DFT results

beta-germanium nitride by PBEsol → volume of the conventional unit cell 173.0 Å³, number of formula units Z 2
SrPbSn2O6 in Imm2 by SevenNet-0+D3(BJ) (machine-learned potential) → volume of the conventional unit cell (Z = 2) 273.3 Å³, volume per atom 13.66 Å³
CaMg2Bi2 in P-3m1, trigonal by PBEsol → volume of the conventional unit cell 147.5 Å³, number of atoms in the cell 5
Sr2Cd2Bi3 in C2/m, monoclinic by r²SCAN+rVV10 → volume of the conventional unit cell 913.4 Å³, number of atoms in the cell 28
Ta10Ge6Si in P-31m by r2SCAN → volume of the conventional unit cell (17 atoms) 277.8 Å³
AlTi3Si3O12N in R3, rhombohedral by r2SCAN → volume of the conventional unit cell (hexagonal axes, Z = 3) 621.0 Å³
smithsonite (ZnCO3) in R-3c by r2SCAN → volume of the conventional unit cell (hexagonal axes) 281.4 Å³, number of atoms in the cell 30
TiVMoB6 in P6mm, hexagonal by r2SCAN → volume of the conventional unit cell (9 atoms) 74.79 Å³, volume per atom 8.310 Å³
LaAu3S3 in P2/c, monoclinic by r²SCAN+rVV10 → volume of the conventional unit cell 352.0 Å³, number of formula units Z 2
BeZn4S3Te2 in R3m, rhombohedral by HSE06 → volume of the conventional unit cell (hexagonal axes) 668.4 Å³, number of atoms in the cell 30, volume per atom 22.28 Å³
Ta2VCN2 in Amm2, orthorhombic by MACE-MPA-0 (machine-learned potential) → volume of the conventional unit cell (12 atoms) 133.0 Å³, volume per atom 11.08 Å³
Fr2KYBr6 in Fm-3m, cubic by PET-MAD-S 1.6 (machine-learned potential) → volume of the conventional unit cell (Z = 4) 1662 Å³